DFT results

Crystal & Space group & Method & Result \\
\hline
BaGaF5 & C2/c & r2SCAN & electron effective mass along a direction 12° from [001] 0.55 m0; me* (12° from a*) 0.57 m0; electron effective mass along [010] 0.63 m0 \\
La3AgSiTe7 & P63 & r2SCAN+rVV10 & in-plane electron effective mass m*ab 0.71 m0; conduction-band effective mass along c 0.45 m0 \\
AuSe4S2Cl2 & P-1 & r2SCAN+rVV10 & effective mass mn* for electrons 21° away from [1−1−1] 2.1 m0; effective mass mn* for electrons 4° away from [01−1] 2.7 m0; electron mass 33° off the a-axis 18 m0 \\
Hg2PdNpO6 & C2/m & r2SCAN & conduction-band effective mass along c 1.2 m0; electron effective mass along [010] 1.2 m0 \\
ZnHfN2 & P3m1 & r2SCAN & in-plane electron effective mass m*ab 0.75 m0; conduction-band effective mass along c 4.3 m0 \\
C8H7ClO2 & P21/c & r2SCAN+rVV10 & electron mass 3° off the a-axis 2.9 m0; electron effective mass at 3° from c* 3.6 m0; electron effective mass along [010] 14 m0 \\
double perovskite La2NiPtO6 & - & r2SCAN+U & electron effective mass along [010] 1.8 m0; electron effective mass along a direction 3° from [001] 1.9 m0; me* (3° from a*) 2.0 m0 \\
Tl2(IO3)3 & P-1 & r2SCAN & electron effective mass along a direction 12° from [001] 1.1 m0; effective mass mn* for electrons 21° away from [110] 1.7 m0; effective mass mn* for electrons 9° away from [1−10] 2.5 m0 \\
RbLuGeSe3 & P21/m & r2SCAN+rVV10 & electron effective mass along [010] 0.15 m0; electron mass 4° off the a-axis 1.7 m0; electron effective mass at 4° from c* 14 m0 \\
YCrTiO5 & Pbam & r2SCAN+U & electron effective mass along [010] 1.4 m0; conduction-band effective mass along c 4.0 m0; effective mass of electrons along the crystallographic a axis 5.6 m0 \\
K2AgNpO6 & I4/mmm & r2SCAN & in-plane electron effective mass m*ab 1.4 m0 \\
GdMo2SbO9 & C2/c & r2SCAN & effective mass mn* for electrons 8° away from [10−1] 2.3 m0; effective mass mn* for electrons 5° away from [101] 3.5 m0; electron effective mass along [010] 4.0 m0 \\